Simulation summary

| Compound | Space group | Functional | Electronic band gap at the r2SCAN+SOC level [eV] | measured |
|---|---|---|---|---|
| SrSe | R3m | r²SCAN with spin–orbit coupling | 2.67 | SrSe (NaCl structure, Fm-3m): band gap 3.81 eV (2 K, indirect, X-Gamma) |
| C20H14F4N4O2 | P-1 | r²SCAN with spin–orbit coupling | 3.59 | - |